Calculations on Zn2SeS (P-4m2) with hybrid DFT (HSE06) yield a clamped-ion dielectric permittivity ε(∞) of 5.58, a refraction index of 2.36, a Δn of 0.001, an electronic zero-frequency reflectivity R(0) of 0.164 and an electronic polarisability of 12.2 Å³ per formula unit.
Calculations on AuRhS2 (R-3m) with hybrid DFT (HSE06) yield a clamped-ion dielectric permittivity ε(∞) of 10.1, a refraction index of 3.18, a Δn of 0.055, an electronic zero-frequency reflectivity R(0) of 0.272 and an electronic polarisability of 13.6 Å³ per formula unit.
With DFT (r2SCAN), we obtain for NaSO2 (P2/c) a clamped-ion dielectric permittivity ε(∞) of 2.84, an ionic contribution to the dielectric constant of 3.30, a refraction index of 1.68, a Δn of 0.306, an electronic zero-frequency reflectivity R(0) of 0.065 and an electronic polarisability of 5.36 Å³ per formula unit.
With r²SCAN and r²SCAN+rVV10, we obtain for TlAuCl4 (C2/c) a clamped-ion dielectric permittivity ε(∞) of 4.18, an ionic contribution to the dielectric constant of 4.86, a refraction index of 2.04, a Δn of 0.158, an electronic zero-frequency reflectivity R(0) of 0.118 and an electronic polarisability of 19.9 Å³ per formula unit.
With hybrid DFT (HSE06), we obtain for RuOF2 (Immm) a clamped-ion dielectric permittivity ε(∞) of 13.4, a refraction index of 3.66, a Δn of 4.229, an electronic zero-frequency reflectivity R(0) of 0.326 and an electronic polarisability of 9.16 Å³ per formula unit.
With DFT (r2SCAN), we obtain for MgS2 (Pa-3) a clamped-ion dielectric permittivity ε(∞) of 5.14, an ionic contribution to the dielectric constant of 3.42, a refraction index of 2.27, a Δn of 0.000, an electronic zero-frequency reflectivity R(0) of 0.150 and an electronic polarisability of 7.88 Å³ per formula unit.
Calculations on MgCrP2O7 (C2) with r²SCAN+U and HSE06 yield a clamped-ion dielectric permittivity ε(∞) of 2.81, an ionic contribution to the dielectric constant of 8.88, a refraction index of 1.68, a Δn of 0.015, an electronic zero-frequency reflectivity R(0) of 0.064 and an electronic polarisability of 10.9 Å³ per formula unit.
With r²SCAN+U, we obtain for Ba2NiPtO6 (P-3m1) a clamped-ion dielectric permittivity ε(∞) of 5.26, an ionic contribution to the dielectric constant of 27.4, a refraction index of 2.29, a Δn of 0.613, an electronic zero-frequency reflectivity R(0) of 0.154 and an electronic polarisability of 20.0 Å³ per formula unit.
Calculations on Nd2OSeF2 (P6_3/m) with DFT (r2SCAN) yield a clamped-ion dielectric permittivity ε(∞) of 4.44, an ionic contribution to the dielectric constant of 8.78, a refraction index of 2.11, a Δn of 0.174, an electronic zero-frequency reflectivity R(0) of 0.127 and an electronic polarisability of 13.7 Å³ per formula unit.
With hybrid DFT (HSE06), we obtain for olivine Fe2SiS4 a clamped-ion dielectric permittivity ε(∞) of 6.39, a refraction index of 2.53, a Δn of 0.121, an electronic zero-frequency reflectivity R(0) of 0.188 and an electronic polarisability of 19.5 Å³ per formula unit.
With r²SCAN and r²SCAN+rVV10, we obtain for AgScTe2 (R3m) a clamped-ion dielectric permittivity ε(∞) of 10.7, an ionic contribution to the dielectric constant of 7.00, a refraction index of 3.27, a Δn of 0.179, an electronic zero-frequency reflectivity R(0) of 0.283 and an electronic polarisability of 21.0 Å³ per formula unit.
Calculations on BiSb3S6 (P21/m) with r²SCAN and r²SCAN+rVV10 yield a clamped-ion dielectric permittivity ε(∞) of 11.6, an ionic contribution to the dielectric constant of 83.5, a refraction index of 3.41, a Δn of 0.692, an electronic zero-frequency reflectivity R(0) of 0.298 and an electronic polarisability of 46.4 Å³ per formula unit.
Calculations on TaO(AsO4) (Pnma) with hybrid DFT (HSE06) yield a clamped-ion dielectric permittivity ε(∞) of 3.28, a refraction index of 1.81, a Δn of 0.077, an electronic zero-frequency reflectivity R(0) of 0.083 and an electronic polarisability of 11.4 Å³ per formula unit.
With r²SCAN+U and HSE06, we obtain for CrVO4-III a clamped-ion dielectric permittivity ε(∞) of 4.61, an ionic contribution to the dielectric constant of 4.33, a refraction index of 2.15, a Δn of 0.071, an electronic zero-frequency reflectivity R(0) of 0.133 and an electronic polarisability of 9.01 Å³ per formula unit.
Calculations on Cu2BeSiSe4 (I-42m) with hybrid DFT (HSE06) yield a clamped-ion dielectric permittivity ε(∞) of 7.02, a refraction index of 2.65, a Δn of 0.096, an electronic zero-frequency reflectivity R(0) of 0.204 and an electronic polarisability of 25.1 Å³ per formula unit.
With hybrid DFT (HSE06), we obtain for Na3As (P63/mmc) a clamped-ion dielectric permittivity ε(∞) of 7.36, a refraction index of 2.71, a Δn of 0.027, an electronic zero-frequency reflectivity R(0) of 0.213 and an electronic polarisability of 16.0 Å³ per formula unit.